Calculated properties

- Ru<sub>6</sub>Ti<sub>5</sub> (#71): PET-OMAD-S (machine-learned potential) unit cell volume (22 atoms) 323.2 Å³, volume per atom 14.69 Å³
- AuAg<sub>2</sub>Ca<sub>3</sub> (#123): r²SCAN volume of the conventional unit cell 146.9 Å³, number of atoms in the cell 6
- alpha-PbO2-type calcium chloride: r²SCAN unit cell volume (12 atoms) 333.5 Å³, volume per atom 27.79 Å³
- IrRu<sub>3</sub> (#187): PBE volume of the conventional unit cell (Z = 1) 55.77 Å³, volume per atom 13.94 Å³
- Pd3AuZn (C2/c): PBEsol conventional cell volume 295.8 Å³, number of atoms in the cell 20, volume per atom 14.79 Å³
- Cu<sub>2</sub>Ni<sub>5</sub>Mo (#139): r²SCAN cell volume V 180.2 Å³, number of atoms in the cell 16
- cubic perovskite strontium chromite: r²SCAN cell volume (5 atoms) 55.35 Å³, volume per atom 11.07 Å³
- Ta<sub>5</sub>Hf<sub>3</sub>C<sub>5</sub> (#8): MACE-MPA-0 (machine-learned potential) cell volume (Z = 2) 357.5 Å³
- LaLuO<sub>3</sub> (lanthanum lutetium oxide) (#12): MACE-MPA-0+D3(BJ) (machine-learned potential) cell volume 289.0 Å³, number of formula units Z 4
- RhKCs<sub>2</sub>Cl<sub>6</sub> (#225): WC cell volume 1162 Å³, number of atoms in the cell 40
- InVTiHfC (#47): PBEsol unit cell volume (Z = 1) 76.12 Å³, volume per atom 15.22 Å³
- Bi<sub>6</sub>Au<sub>5</sub> (#12): r2SCAN+rVV10 conventional cell volume (22 atoms) 552.9 Å³
- Al<sub>3</sub>GaAs<sub>3</sub>Sb (#8): HSE06 unit-cell volume 390.2 Å³, number of formula units Z 2
- SrTiO<sub>3</sub> (strontium titanium oxide) (#99): rigid-ion Morse (force field) volume of the unit cell 60.35 Å³, number of formula units Z 1
- Ga<sub>3</sub>Mn<sub>2</sub> (#164): r²SCAN volume of the conventional unit cell (Z = 1) 79.85 Å³
- AlGa<sub>2</sub>Cu<sub>2</sub> (#164): r²SCAN cell volume (Z = 1) 73.75 Å³
- SnIn<sub>3</sub>La<sub>2</sub> (#8): r²SCAN unit cell volume (Z = 2) 342.6 Å³
- CuO (P42/mmc): LDA volume of the conventional unit cell (4 atoms) 41.58 Å³
- bcc sodium: PBEsol volume of the unit cell 72.56 Å³, number of atoms in the cell 2
- W<sub>5</sub>Ta<sub>5</sub>Ge<sub>2</sub>C<sub>8</sub> (#160): r²SCAN unit cell volume (hexagonal axes, 60 atoms) 713.4 Å³, volume per atom 11.89 Å³
- PtZrGe (#186): PBEsol unit cell volume (6 atoms) 105.1 Å³
- VAl<sub>2</sub>Li<sub>2</sub>O<sub>5</sub> (#2): r2SCAN+U unit cell volume 169.2 Å³, number of formula units Z 2
- Au<sub>3</sub>La<sub>3</sub>SbP<sub>2</sub>H<sub>3</sub> (#146): r²SCAN unit cell volume (hexagonal axes, 36 atoms) 681.5 Å³
- AlZnNiSc (#216): r²SCAN cell volume (16 atoms) 233.9 Å³
- KVO<sub>3</sub> (potassium metavanadate) (#57): r²SCAN conventional cell volume 313.2 Å³, number of atoms in the cell 20
- HgP<sub>4</sub> (#14): r²SCAN unit cell volume (10 atoms) 217.3 Å³
- K<sub>3</sub>Sb (potassium antimonide) (#194): PBEsol conventional cell volume 335.4 Å³, number of atoms in the cell 8
- Pt<sub>2</sub>LaMg<sub>2</sub> (#139): HSE03 conventional cell volume 212.0 Å³, number of formula units Z 2
- CdHgMg<sub>2</sub>Te<sub>4</sub> (#156): WC cell volume 270.8 Å³, number of formula units Z 1
- AgCuGeS<sub>3</sub> (#1): PBEsol cell volume (6 atoms) 118.0 Å³, volume per atom 19.67 Å³
- AlMg<sub>2</sub>CaSrLiN<sub>4</sub> (#12): r²SCAN unit cell volume (Z = 8) 1027 Å³
- Ca<sub>3</sub>SrO<sub>12</sub> (#5): vdW-DF3-opt2 unit cell volume 403.4 Å³, number of atoms in the cell 32, volume per atom 12.61 Å³